Simulation summary

Calculations on FeMoTi2 in P4/mmm with r²SCAN yield a hyperbolic bandwidth of 0.00 eV and a mean imaginary dielectric constant ε₂ due to interband transitions at wavelengths of 800 to 2500 nm of 55.
Calculations on RhZr4 in Cc with r²SCAN yield a hyperbolic bandwidth of 0.00 eV and a mean imaginary dielectric constant ε₂ due to interband transitions at wavelengths of 800 to 2500 nm of 57.